Simulation summary

r²SCAN predicts that CaBi2O4 (space group C2/m, no. 12) has a S_vib at 50 K of 26.6 J/(mol K), a S_vib at 100 K of 63.7 J/(mol K), a S_vib at 200 K of 132.3 J/(mol K), a S_vib at 298 K of 186.9 J/(mol K), a S_vib at 600 K of 298.2 J/(mol K) and a S_vib at 1000 K of 385.0 J/(mol K). Experiment gives CaBi2O4 (C2/c) a standard entropy of 188.5 J/(mol K) (298.15 K, low-temperature heat capacity). r2SCAN+rVV10 predicts that Cs5GeAs3 (space group Pnma, no. 62) has a S_vib at 50 K of 117.9 J/(mol K), a S_vib at 100 K of 236.7 J/(mol K), a S_vib at 200 K of 378.0 J/(mol K), a S_vib at 298 K of 464.4 J/(mol K), a S_vib at 600 K of 620.1 J/(mol K) and a S_vib at 1000 K of 734.4 J/(mol K). r2SCAN+rVV10 predicts that Pb2O3 (space group Cmcm, no. 63) has a S_vib at 50 K of 23.5 J/(mol K), a S_vib at 100 K of 53.5 J/(mol K), a S_vib at 200 K of 106.0 J/(mol K), a S_vib at 298 K of 146.0 J/(mol K), a S_vib at 600 K of 226.0 J/(mol K) and a S_vib at 1000 K of 288.0 J/(mol K). When Pb2O3 (P21/c) is measured, the standard entropy is 152 J/(mol K) (298.15 K). r²SCAN predicts that La(CN2)Cl (space group P21/m, no. 11) has a S_vib at 50 K of 9.0 J/(mol K), a S_vib at 100 K of 33.0 J/(mol K), a S_vib at 200 K of 78.5 J/(mol K), a S_vib at 298 K of 113.0 J/(mol K), a S_vib at 600 K of 183.5 J/(mol K) and a S_vib at 1000 K of 241.0 J/(mol K).